Calculated properties

Formula & Symmetry & Theory & Result \\
\hline
Mn2VO5 & C2/c & HSE06 & volume of the unit cell (Z = 4) 390.4 Å³ \\
HfZrI$_{4}$Cl$_{2}$ & C2 & r2SCAN+D3(BJ) & conventional cell volume 567.4 Å³; number of atoms in the cell 16 \\